Compound	Space group	Method	Remark	Result
Ca$_{4}$HgSn$_{2}$	R$\bar{3}$m	r2SCAN	-	conventional cell volume (hexagonal axes) 658.1 Å³; number of atoms in the cell 21; volume per atom 31.34 Å³
ordered SnS$_{0.2}$Te$_{0.8}$	I4/mmm	PET-OMAD-S (machine-learned potential)	-	cell volume (20 atoms) 590.9 Å³
Hf$_{2}$MoNi	P4/mmm	PBEsol	-	unit cell volume (Z = 1) 66.49 Å³; volume per atom 16.62 Å³
NaRhS$_{2}$	P$\bar{3}$m1	r2SCAN	-	cell volume (4 atoms) 71.13 Å³
V$_{5}$Ge$_{2}$Si	I4/mcm	r2SCAN	-	volume of the conventional unit cell (Z = 4) 433.6 Å³
AgSn$_{2}$Bi	P2$_{1}$/m	PET-OMat-S (machine-learned potential)	-	unit-cell volume (8 atoms) 212.7 Å³; volume per atom 26.59 Å³
Cs$_{2}$HgF$_{5}$	P4/mmm	PET-MAD-S 1.6 (machine-learned potential)	-	cell volume 186.5 Å³; number of atoms in the cell 8
SrLi$_{4}$P$_{2}$	R$\bar{3}$m	PET-MAD-S 1.6 (machine-learned potential)	-	unit cell volume (hexagonal axes, 21 atoms) 375.2 Å³
Cu3AuSn6	R-3m	PET-OMat-S (machine-learned potential)	-	volume of the unit cell (hexagonal axes, Z = 3) 667.3 Å³; volume per atom 22.24 Å³
HfGe$_{2}$SiO$_{8}$	C222	MACE-MPA-0 (machine-learned potential)	-	conventional cell volume (24 atoms) 265.5 Å³; volume per atom 11.06 Å³
Fe$_{2}$CoNi	Pmmm	PBEsol	-	volume of the unit cell (Z = 1) 43.12 Å³
Co$_{12}$HfTiSi$_{8}$	P$\bar{6}$m2	PET-OMat-S (machine-learned potential)	-	unit cell volume 259.1 Å³; number of formula units Z 1; volume per atom 11.78 Å³
Ba$_{2}$GeSe$_{4}$	Ama2	r2SCAN	-	unit cell volume (Z = 4) 921.6 Å³
β-HCoO$_{2}$	-	r²SCAN+rVV10	-	unit cell volume (hexagonal axes, 12 atoms) 90.10 Å³
MgSnSe$_{2}$	P4/mmm	revPBE	-	unit cell volume (4 atoms) 100.9 Å³; volume per atom 25.23 Å³
SrCaZrTiO6	F-43m	r2SCAN	-	volume of the unit cell 513.2 Å³; number of formula units Z 4
Li$_{3}$Ge$_{4}$Br$_{11}$	P$\bar{1}$	r2SCAN	-	unit cell volume (Z = 2) 1094 Å³; volume per atom 30.38 Å³
SnSiO4	P321	r2SCAN	-	volume of the conventional unit cell 233.1 Å³; number of atoms in the cell 12
KBaSb	F$\bar{4}$3m	PBEsol+D3(BJ)	-	unit-cell volume 511.5 Å³; number of atoms in the cell 12
Au$_{2}$ZnSnO$_{4}$	P$\bar{3}$m1	PBE	-	unit cell volume (Z = 1) 118.2 Å³
NdB$_{6}$	Pm$\bar{3}$m	vdW-DF2	-	cell volume V 72.45 Å³; number of atoms in the cell 7; volume per atom 10.35 Å³
KHfF$_{5}$	Immm	r2SCAN	doubtful: two programs disagree under PBEsol	cell volume 280.2 Å³; number of atoms in the cell 14
cubic Laves phase HoIr$_{2}$	-	r2SCAN	-	cell volume V (24 atoms) 423.6 Å³
rhombohedral Ba$_{2}$BiTaO$_{6}$	-	PET-MAD-S 1.6 (machine-learned potential)	-	unit cell volume (hexagonal axes, Z = 3) 472.5 Å³
Si$_{5}$C$_{3}$	R3m	GFN1-xTB (tight binding)	-	cell volume (hexagonal axes, 24 atoms) 328.8 Å³; volume per atom 13.70 Å³
Au$_{3}$Ag$_{2}$In$_{2}$Sn$_{3}$	Pm	PBEsol	-	unit cell volume 219.9 Å³; number of atoms in the cell 10
Ba$_{3}$TaS$_{6}$	C2/m	PBEsol	-	unit cell volume (Z = 2) 546.3 Å³
C$_{7}$H$_{6}$N$_{4}$S	P$\bar{1}$	r²SCAN+D3(BJ)	-	cell volume (36 atoms) 383.3 Å³
KNaLiP$_{7}$	P2$_{1}$2$_{1}$2$_{1}$	r2SCAN	-	volume of the unit cell 975.6 Å³; number of formula units Z 4; volume per atom 24.39 Å³
TbNiSb	P6$_{3}$/mmc	r2SCAN	-	volume of the conventional unit cell (Z = 2) 126.8 Å³
ZrSi$_{5}$C$_{6}$	P31m	WC	-	cell volume (Z = 1) 134.2 Å³
MgZn$_{3}$Si$_{4}$N$_{8}$	P1	PBE	-	volume of the conventional unit cell 170.1 Å³; number of formula units Z 1